Calculated properties

Formula & Space group & Method & Energy above hull [meV/atom] & Cohesive energy [eV/atom] & Density [g/cm³] & Formation energy with spin-orbit coupling [eV/atom] \\
\hline
trigonal rubidium sodium neptunium fluoride RbNaNpF$_6$ & P$\bar{3}$1c, #163 & r²SCAN & 56 & 4.83 & 4.16 & -3.561 \\